{"compound": "YNb3O6", "space_group": "P1", "method": "r²SCAN", "volume of the conventional unit cell [Å³]": 130.6, "number of atoms in the cell": 10, "volume per atom [Å³]": 13.06}
{"compound": "Ca3Mg2Ni7", "space_group": "R-3m", "method": "r²SCAN", "unit cell volume (hexagonal axes, 36 atoms) [Å³]": 563.8, "volume per atom [Å³]": 15.66}
{"compound": "Na2AlGaSe4", "space_group": "I-42m", "method": "WC", "unit cell volume [Å³]": 364.2, "number of formula units Z": 2}
{"compound": "WMoS2Te2", "space_group": "Cm", "method": "rev-vdW-DF2", "conventional cell volume [Å³]": 266.3, "number of formula units Z": 2, "volume per atom [Å³]": 22.19}
{"compound": "MgMnGe2O6", "space_group": "C2/c", "method": "PBE+U", "unit-cell volume (40 atoms) [Å³]": 473.6}
{"compound": "Hg2STe", "space_group": "R3m", "method": "r²SCAN", "unit cell volume (hexagonal axes) [Å³]": 369.0, "number of formula units Z": 3, "volume per atom [Å³]": 30.75}
{"compound": "ScInTe3", "space_group": "R3m", "method": "r2SCAN+rVV10", "unit-cell volume (hexagonal axes) [Å³]": 494.7, "number of atoms in the cell": 15}
{"compound": "La4C", "space_group": "Pm-3m", "method": "r²SCAN", "unit-cell volume (5 atoms) [Å³]": 155.6}
{"compound": "Li2SrSnSe4", "space_group": "I-42m", "method": "PBEsol", "unit-cell volume (Z = 2) [Å³]": 396.8}
{"compound": "Hf7AlC2N2", "space_group": "Pmm2", "method": "PBEsol", "conventional cell volume (12 atoms) [Å³]": 180.2}
{"compound": "ZnHg2STe2", "space_group": "P3m1", "method": "PBEsol", "cell volume [Å³]": 174.8, "number of atoms in the cell": 6}
{"compound": "Ag4VO4", "space_group": "I-4", "method": "r²SCAN", "cell volume (Z = 2) [Å³]": 265.7}
{"compound": "NiMo", "space_group": "Pm-3m", "method": "PBE", "unit cell volume [Å³]": 26.83, "number of formula units Z": 1}
{"compound": "CaLaS2", "space_group": "P4/mmm", "method": "LAK", "cell volume V [Å³]": 100.7, "number of formula units Z": 1}
{"compound": "Sc5PTe4", "space_group": "Immm", "method": "PBEsol", "unit cell volume (Z = 2) [Å³]": 462.6}
{"compound": "LiCuS", "space_group": "P63/mmc", "method": "PBEsol", "unit cell volume [Å³]": 86.15, "number of atoms in the cell": 6}
{"compound": "Zn2Pd3Pt3", "space_group": "Pmmm", "method": "HSE06", "unit-cell volume [Å³]": 118.1, "number of atoms in the cell": 8, "volume per atom [Å³]": 14.76}
{"compound": "Ga3Bi2SbSe6Te3", "space_group": "P31m", "method": "r2SCAN+D3(BJ)", "unit cell volume (Z = 1) [Å³]": 399.6}
{"compound": "PbSi3Ge4", "space_group": "P-4m2", "method": "PBEsol", "unit cell volume (8 atoms) [Å³]": 188.4, "volume per atom [Å³]": 23.55}
{"compound": "SrCaZrTiO6", "space_group": "P4/n", "method": "rigid-ion Morse (force field)", "unit cell volume [Å³]": 253.7, "number of formula units Z": 2, "volume per atom [Å³]": 12.68}
{"compound": "In3Ga4As3Sb4", "space_group": "R3m", "method": "MACE-MPA-0+D3(BJ) (machine-learned potential)", "volume of the conventional unit cell (hexagonal axes) [Å³]": 1205, "number of formula units Z": 3}
{"compound": "Hf3Zr2N5", "space_group": "R-3m", "method": "vdW-DF-C09", "cell volume (hexagonal axes) [Å³]": 351.1, "number of formula units Z": 3}
{"compound": "NiAg7", "space_group": "Fm-3m", "method": "LAK", "volume of the conventional unit cell [Å³]": 583.6, "number of atoms in the cell": 32}
{"compound": "CoAgCu", "space_group": "Imm2", "method": "PBEsol", "volume of the unit cell [Å³]": 77.49, "number of atoms in the cell": 6, "volume per atom [Å³]": 12.91}
{"compound": "InAlSb2", "space_group": "I-42d", "method": "HSE06+D3", "unit-cell volume [Å³]": 489.0, "number of formula units Z": 4, "volume per atom [Å³]": 30.56}
{"compound": "K2UBr4F2", "space_group": "C2/m", "method": "r2SCAN+U", "unit cell volume (18 atoms) [Å³]": 532.4}
{"compound": "YTaB4", "space_group": "Pbam", "method": "r²SCAN", "unit-cell volume (Z = 4) [Å³]": 262.6}
{"compound": "Nb5Mo3", "space_group": "R32", "method": "LDA", "cell volume (hexagonal axes) [Å³]": 404.7, "number of atoms in the cell": 24}
{"compound": "Li2GeMoO6", "space_group": "R-3", "method": "r²SCAN", "unit cell volume (hexagonal axes) [Å³]": 284.2, "number of formula units Z": 3}
{"compound": "LiTlBe2S4", "space_group": "I-4", "method": "r2SCAN+rVV10", "cell volume V [Å³]": 289.4, "number of formula units Z": 2}
{"compound": "Pd4Mg3Al", "space_group": "Im-3m", "method": "r²SCAN", "unit cell volume [Å³]": 242.8, "number of formula units Z": 2}
{"compound": "Ta2Pd3Au4", "space_group": "C2/m", "method": "HSE06", "unit-cell volume [Å³]": 292.7, "number of atoms in the cell": 18}